{"compound": "Ba3Cu17AgP6", "space_group": "C2/m, no. 12", "method": "r²SCAN", "volume of the unit cell [Å³]": 879.7, "number of atoms in the cell": 54}
{"compound": "Mg2Hf4Zr", "space_group": "Cmmm, no. 65", "method": "r²SCAN", "volume of the unit cell (14 atoms) [Å³]": 323.7}
{"compound": "V2SiMoC4", "space_group": "P3m1", "method": "BLYP", "unit cell volume [Å³]": 97.58, "number of formula units Z": 1}
{"compound": "MgSi2As2Br2", "space_group": "R-3m, no. 166", "method": "r²SCAN+rVV10", "volume of the unit cell (hexagonal axes, Z = 3) [Å³]": 512.2, "volume per atom [Å³]": 24.39}
{"compound": "Y2Pt3RhAl2", "space_group": "P3m1", "method": "r²SCAN+rVV10", "cell volume [Å³]": 145.9, "number of atoms in the cell": 8}
{"compound": "Ti4IrCo6Ge6", "space_group": "Im-3m", "method": "PBE", "cell volume V [Å³]": 462.7, "number of formula units Z": 2}
{"compound": "Ni2Co4PdPt", "space_group": "Pm, no. 6", "method": "PET-OMat-S (machine-learned potential)", "unit cell volume [Å³]": 97.85, "number of formula units Z": 1, "volume per atom [Å³]": 12.23}
{"compound": "Ti4Ru5Al", "space_group": "P4/mmm, no. 123", "method": "PBEsol", "unit cell volume (10 atoms) [Å³]": 139.7}
{"compound": "K2NaInI4", "space_group": "P2/m, no. 10", "method": "PBEsol", "cell volume V [Å³]": 319.4, "number of atoms in the cell": 8}
{"compound": "PtSeSO8", "space_group": "Cm", "method": "r²SCAN+D3(BJ)", "remark": "doubtful: it relaxed to a cell whose proportions differ from the given one's by over 8%", "volume of the unit cell (Z = 2) [Å³]": 299.3}
{"compound": "CdZn4Cl10", "space_group": "P42/n", "method": "r²SCAN+rVV10", "cell volume V (30 atoms) [Å³]": 736.2}
{"compound": "TaIrPtNi", "space_group": "I-4m2", "method": "HSE06", "unit cell volume (Z = 2) [Å³]": 113.7}
{"compound": "ZnPtO2", "space_group": "P4_2/mmc, no. 131", "method": "r²SCAN", "unit-cell volume (8 atoms) [Å³]": 99.20}
{"compound": "Sr5O3", "space_group": "R-3m", "method": "r²SCAN", "cell volume (hexagonal axes) [Å³]": 589.7, "number of atoms in the cell": 24, "volume per atom [Å³]": 24.57}
{"compound": "Ta7Nb", "space_group": "I4/mmm, no. 139", "method": "r²SCAN", "unit cell volume [Å³]": 288.8, "number of atoms in the cell": 16, "volume per atom [Å³]": 18.05}
{"compound": "Cd2Hg8Se3STe6", "space_group": "Pm, no. 6", "method": "Stillinger-Weber (force field)", "cell volume [Å³]": 621.5, "number of atoms in the cell": 20}
{"compound": "anti-Ruddlesden-Popper Sr4P2O", "method": "r²SCAN+rVV10", "cell volume V [Å³]": 364.8, "number of formula units Z": 2}
{"compound": "TiW", "space_group": "Cmmm, no. 65", "method": "r²SCAN", "unit cell volume (4 atoms) [Å³]": 64.21}
{"compound": "AsS2", "space_group": "P-3m1", "method": "r²SCAN+D3(BJ)", "cell volume V [Å³]": 59.71, "number of atoms in the cell": 3}
{"compound": "La2Al2I", "space_group": "P6_3/mmc, no. 194", "method": "r²SCAN+rVV10", "unit cell volume [Å³]": 293.6, "number of formula units Z": 2, "volume per atom [Å³]": 29.36}
{"compound": "CsSnF3", "space_group": "Pm-3m, no. 221", "method": "PBE", "cell volume V [Å³]": 110.2, "number of formula units Z": 1, "volume per atom [Å³]": 22.03}
{"compound": "MgAlNS", "space_group": "P4/mmm, no. 123", "method": "PBEsol", "unit cell volume [Å³]": 50.57, "number of atoms in the cell": 4}
{"compound": "NaNpW2O8", "space_group": "I-4, no. 82", "method": "r²SCAN", "unit cell volume (Z = 2) [Å³]": 322.8, "volume per atom [Å³]": 13.45}
{"compound": "HfZrAu2", "space_group": "Pmmm", "method": "HISS", "conventional cell volume (4 atoms) [Å³]": 77.79, "volume per atom [Å³]": 19.45}